- Ag$_6$SbPSe$_6$ (R3): DFT-PBEsol conventional cell volume (hexagonal axes, Z = 3) 970.6 Å³